First-principles data

Sr(OH)Br [#12]
functional: r²SCAN
shear modulus of elasticity: 10.8 GPa
Young modulus: 28.9 GPa
lateral contraction ratio ν: 0.33
theoretical density: 3.69 g/cm3
bulk modulus (K): 27.8 GPa
universal elastic anisotropy (AU): 0.58

Zr2Se [Pnnm]
functional: r2SCAN+rVV10
K0: 129 GPa